DFT results

RbH2I3O9 (P1)
functional: HSE
calculated E_g: 4.84 eV